First-principles data

crystal  symmetry  theory  computed least direct gap by G0W0 with spin-orbit coupling [eV]  computed excess of the least direct gap over the band gap by G0W0 with spin-orbit coupling [eV]
Mg₂Ge₂SbP₃  C2  G0W0 from r²SCAN (with r²SCAN's spin-orbit coupling added)  1.76  0.00
AlBO3  C2/c  G0W0 from r²SCAN  8.57  0.00
tetragonal tungsten trioxide  P4/nmm  G0W0 from r²SCAN (with r²SCAN's spin-orbit coupling added)  1.70  0.02
Rb₂W₃O₉(SeO₃)  P6₃  G0W0 from r²SCAN (with r²SCAN's spin-orbit coupling added)  4.64  0.06
ilmenite sodium antimonate  R3̄  G0W0 from r²SCAN (with r²SCAN's spin-orbit coupling added)  5.83  0.17
CdBeSe₂  Pna2₁  G0W0 from r²SCAN (with r²SCAN's spin-orbit coupling added)  3.19  0.00
vanadium pentoxide (V₂O₅)  P4/nmm  G0W0 from r²SCAN  2.84  0.00
Y4O4TeF2  R-3m  G0W0 from r²SCAN (with r²SCAN's spin-orbit coupling added)  2.14  0.00
HfGe₂O₆  C2/c  G0W0 from r²SCAN (with r²SCAN's spin-orbit coupling added)  6.98  0.03
Ca₃LaHfTa₃O₁₄  R3̄m  G0W0 from r²SCAN (with r²SCAN's spin-orbit coupling added)  4.88  0.00